DFT results

ZrTa2N [P4/nmm, #129] by DFT-r2SCAN -> absolute value of the nuclear quadrupole coupling constant of nitrogen 1.09 MHz, highest N NQR frequency 0.815 MHz
Sc4BBr2Cl3 [C2/m, #12] by DFT-r2SCAN -> absolute value of the nuclear quadrupole coupling constant of bromine 53.7 MHz, highest Br NQR frequency 27.4 MHz
CaAl2SiO4(OH)4 [I41/a, #88] by DFT-r2SCAN -> absolute value of the nuclear quadrupole coupling constant of aluminum 2.81 MHz, highest Al NQR frequency 0.829 MHz, Vzz(H) 4.30 ×10²¹ V/m², H-site field-gradient asymmetry parameter 0.03, absolute value of the nuclear quadrupole coupling constant of hydrogen 0.297 MHz, highest H NQR frequency 0.225 MHz
MgZn2Ga [Cmcm, #63] by DFT-r2SCAN -> absolute value of the nuclear quadrupole coupling constant of zinc 6.37 MHz, highest Zn NQR frequency 1.83 MHz, Vzz(Ga) -1.89 ×10²¹ V/m², Ga-site field-gradient asymmetry parameter 0.71, absolute value of the nuclear quadrupole coupling constant of gallium 7.83 MHz, highest Ga NQR frequency 4.23 MHz
TiNbPd6 [P4/mmm, #123] by DFT-r2SCAN -> absolute value of the nuclear quadrupole coupling constant of niobium 5.82 MHz, highest Nb NQR frequency 0.970 MHz
LaNiAl5 [P4/mmm, #123] by DFT-r2SCAN -> absolute value of the nuclear quadrupole coupling constant of nickel 5.93 MHz, highest Ni NQR frequency 2.97 MHz
MgInCrO4 [P4122, #91] by r2SCAN+U -> absolute value of the nuclear quadrupole coupling constant of indium 59.2 MHz, highest In NQR frequency 9.12 MHz, Vzz(Cr) -0.86 ×10²¹ V/m², Cr-site field-gradient asymmetry parameter 0.81, absolute value of the nuclear quadrupole coupling constant of chromium 3.13 MHz, highest Cr NQR frequency 1.73 MHz
Ca2PdZn3Al4 [P-4m2, #115] by DFT-r2SCAN -> absolute value of the nuclear quadrupole coupling constant of palladium 30.0 MHz, highest Pd NQR frequency 9.01 MHz
(I2)(AsF6) [C2/m, #12] by r2SCAN+rVV10 -> absolute value of the nuclear quadrupole coupling constant of iodine 2006 MHz, highest I NQR frequency 551 MHz
Ba2CaAu4Sn3 [P-4m2, #115] by DFT-r2SCAN -> absolute value of the nuclear quadrupole coupling constant of calcium 3.61 MHz, highest Ca NQR frequency 0.774 MHz
Ta2Pd8Ga [Immm, #71] by DFT-r2SCAN -> absolute value of the nuclear quadrupole coupling constant of gallium 21.2 MHz, highest Ga NQR frequency 12.1 MHz
Rb2CrTe3O12 [R-3m] by DFT-r2SCAN -> absolute value of the nuclear quadrupole coupling constant of chromium 26.0 MHz, highest Cr NQR frequency 14.1 MHz, Vzz(Te) -22.0 ×10²¹ V/m², Te-site field-gradient asymmetry parameter 0.12
Zr2Zn2InGa [P-6m2, #187] by DFT-r2SCAN -> absolute value of the nuclear quadrupole coupling constant of indium 148 MHz, highest In NQR frequency 24.6 MHz, Vzz(Ga) 4.25 ×10²¹ V/m², Ga-site field-gradient asymmetry parameter 0.00, absolute value of the nuclear quadrupole coupling constant of gallium 17.6 MHz, highest Ga NQR frequency 8.79 MHz
Nb2GeSiSb2 [P-4m2, #115] by DFT-r2SCAN -> absolute value of the nuclear quadrupole coupling constant of germanium 60.4 MHz, highest Ge NQR frequency 10.1 MHz, Vzz(Si) -5.34 ×10²¹ V/m², Si-site field-gradient asymmetry parameter 0.00, Vzz(Sb) 6.60 ×10²¹ V/m², Sb-site field-gradient asymmetry parameter 0.05
CsRbCoI4 [P21/m, #11] by r2SCAN+U+rVV10 -> absolute value of the nuclear quadrupole coupling constant of rubidium 6.52 MHz, highest Rb NQR frequency 3.74 MHz, Vzz(Co) -0.61 ×10²¹ V/m², Co-site field-gradient asymmetry parameter 0.26, absolute value of the nuclear quadrupole coupling constant of cobalt 6.22 MHz, highest Co NQR frequency 1.32 MHz
TiCoAl [Pnma, #62] by DFT-r2SCAN -> absolute value of the nuclear quadrupole coupling constant of cobalt 63.1 MHz, highest Co NQR frequency 12.6 MHz, Vzz(Al) 1.61 ×10²¹ V/m², Al-site field-gradient asymmetry parameter 0.81, absolute value of the nuclear quadrupole coupling constant of aluminum 5.71 MHz, highest Al NQR frequency 1.56 MHz
KNaPbF6 [P-31c] by DFT-r2SCAN -> absolute value of the nuclear quadrupole coupling constant of sodium 1.11 MHz, highest Na NQR frequency 0.554 MHz, Vzz(Pb) 6.75 ×10²¹ V/m², Pb-site field-gradient asymmetry parameter 0.00, Vzz(F) 13.0 ×10²¹ V/m², F-site field-gradient asymmetry parameter 0.09
La2Ir3CuSi4 [P-4m2, #115] by DFT-r2SCAN -> absolute value of the nuclear quadrupole coupling constant of copper 15.2 MHz, highest Cu NQR frequency 7.59 MHz
GdNiSi2 [Cmcm, #63] by DFT-r2SCAN -> absolute value of the nuclear quadrupole coupling constant of nickel 2.57 MHz, highest Ni NQR frequency 1.42 MHz
ZrRuB4 [Cmmm, #65] by DFT-r2SCAN -> absolute value of the nuclear quadrupole coupling constant of ruthenium 7.79 MHz, highest Ru NQR frequency 2.33 MHz
Sr3Ni2Cu2P4 [P-3m1, #164] by DFT-r2SCAN -> absolute value of the nuclear quadrupole coupling constant of copper 61.0 MHz, highest Cu NQR frequency 30.5 MHz
Ca2Au2Ga [Immm, #71] by DFT-r2SCAN -> absolute value of the nuclear quadrupole coupling constant of gallium 7.62 MHz, highest Ga NQR frequency 4.23 MHz
Sc2Cu2In [P4/mbm] by DFT-r2SCAN -> absolute value of the nuclear quadrupole coupling constant of copper 19.9 MHz, highest Cu NQR frequency 10.6 MHz, Vzz(In) 11.4 ×10²¹ V/m², In-site field-gradient asymmetry parameter 0.00, absolute value of the nuclear quadrupole coupling constant of indium 212 MHz, highest In NQR frequency 35.3 MHz
Hf4PdGa [P4/mcc] by DFT-r2SCAN -> absolute value of the nuclear quadrupole coupling constant of palladium 91.9 MHz, highest Pd NQR frequency 27.6 MHz, Vzz(Ga) 7.30 ×10²¹ V/m², Ga-site field-gradient asymmetry parameter 0.00, absolute value of the nuclear quadrupole coupling constant of gallium 30.2 MHz, highest Ga NQR frequency 15.1 MHz
Sc2MgH2 [I4/mmm, #139] by DFT-r2SCAN -> absolute value of the nuclear quadrupole coupling constant of magnesium 1.53 MHz, highest Mg NQR frequency 0.459 MHz, Vzz(H) -0.28 ×10²¹ V/m², H-site field-gradient asymmetry parameter 0.00, absolute value of the nuclear quadrupole coupling constant of hydrogen 0.019 MHz, highest H NQR frequency 0.014 MHz
K2PdVS4 [Fddd, #70] by r2SCAN+rVV10 -> absolute value of the nuclear quadrupole coupling constant of vanadium 3.05 MHz, highest V NQR frequency 0.611 MHz, Vzz(S) 7.02 ×10²¹ V/m², S-site field-gradient asymmetry parameter 0.24, absolute value of the nuclear quadrupole coupling constant of sulfur 11.8 MHz, highest S NQR frequency 5.95 MHz
Ca2Pt2Cu [C2/c] by DFT-r2SCAN -> absolute value of the nuclear quadrupole coupling constant of copper 23.1 MHz, highest Cu NQR frequency 12.0 MHz
MgPd2As [Pnma, #62] by DFT-r2SCAN -> absolute value of the nuclear quadrupole coupling constant of arsenic 59.1 MHz, highest As NQR frequency 33.9 MHz
NaAlSiS4 [Cmcm, #63] by DFT-r2SCAN -> absolute value of the nuclear quadrupole coupling constant of aluminum 2.38 MHz, highest Al NQR frequency 0.715 MHz, Vzz(Si) 0.42 ×10²¹ V/m², Si-site field-gradient asymmetry parameter 0.49
La4RuAl [C2/c, #15] by DFT-r2SCAN -> absolute value of the nuclear quadrupole coupling constant of aluminum 5.44 MHz, highest Al NQR frequency 1.52 MHz
BaInAs [Pnma] by r2SCAN+rVV10 -> absolute value of the nuclear quadrupole coupling constant of indium 210 MHz, highest In NQR frequency 34.7 MHz, Vzz(As) 18.1 ×10²¹ V/m², As-site field-gradient asymmetry parameter 0.40, absolute value of the nuclear quadrupole coupling constant of arsenic 136 MHz, highest As NQR frequency 70.0 MHz
C11H17NO3S [P-1, #2] by r2SCAN+rVV10 -> absolute value of the nuclear quadrupole coupling constant of sulfur 4.11 MHz, highest S NQR frequency 2.16 MHz